Computed values

compound	symmetry	system	theory	remark	result
AlInSe4Zn	I-4	holes in the valence band	HSE06 + SOC	-	maximum PF/τ at 300 K with a Seebeck coefficient of at least 100 μV/K in magnitude 9.4 ×10¹⁰ W/(m K² s)
AgMg2AlTe4	I-42m	electrons	r2SCAN + SOC	-	maximum PF/τ at 300 K with a Seebeck coefficient of at least 100 μV/K in magnitude 1.6 ×10¹⁰ W/(m K² s); maximum PF/τ at 600 K with a Seebeck coefficient of at least 100 μV/K in magnitude 37 ×10¹⁰ W/(m K² s)
Ca3MoO6	R-3	holes in the valence band	r2SCAN + SOC	The holes are so heavy that they may hop rather than move in bands, which the calculation assumes	max. power factor/τ (T = 300 K) 16 ×10¹⁰ W/(m K² s); max. power factor/τ (T = 600 K) 21 ×10¹⁰ W/(m K² s); max. power factor/τ (T = 900 K) 21 ×10¹⁰ W/(m K² s)
clausthalite (PbSe)	-	holes in the valence band	r2SCAN + SOC	The undoped crystal's own electrons and holes change the coefficient by 10 μV/K or more up to 10¹⁸ per cm³ at 300 K, up to 10¹⁹ at 600 K and up to 10²⁰ at 900 K, and the second set's often at heavier doping and lower temperature too. Those values hang on the gap, and on giving electrons and holes the same relaxation time. r2SCAN usually makes a gap too narrow. HSE06 gives these bands a gap of 0.14 eV	maximum PF/τ at 300 K with a Seebeck coefficient of at least 100 μV/K in magnitude 3.7 ×10¹⁰ W/(m K² s); maximum PF/τ at 600 K with a Seebeck coefficient of at least 100 μV/K in magnitude 91 ×10¹⁰ W/(m K² s)
PdSi3P2	P1	electrons	r2SCAN + SOC	The undoped crystal's own electrons and holes change the coefficient by 10 μV/K or more up to 10¹⁸ per cm³ at 300 K, up to 10¹⁹ at 600 K and up to 10²⁰ at 900 K, and the second set's often at heavier doping and lower temperature too. Those values hang on the gap, and on giving electrons and holes the same relaxation time. r2SCAN usually makes a gap too narrow. HSE06 gives these bands a gap of 0.35 eV	max. power factor/τ (T = 300 K) 10 ×10¹⁰ W/(m K² s); max. power factor/τ (T = 600 K) 28 ×10¹⁰ W/(m K² s); max. power factor/τ (T = 900 K) 46 ×10¹⁰ W/(m K² s)
SmMgIn	P-62m	holes	HSE06	-	max. power factor/τ (T = 300 K) 1.8 ×10¹⁰ W/(m K² s); max. power factor/τ (T = 600 K) 6.1 ×10¹⁰ W/(m K² s); max. power factor/τ (T = 900 K) 8.7 ×10¹⁰ W/(m K² s)
GeSe5Sn4	I4	electron transport	HSE06 + SOC	-	max. power factor/τ (T = 300 K) 12 ×10¹⁰ W/(m K² s); max. power factor/τ (T = 600 K) 33 ×10¹⁰ W/(m K² s); max. power factor/τ (T = 900 K) 61 ×10¹⁰ W/(m K² s)
BaSr3Ti4O12	I4mm	electrons	HSE06 + SOC	-	maximum PF/τ at 300 K with a Seebeck coefficient of at least 100 μV/K in magnitude 8.1 ×10¹⁰ W/(m K² s)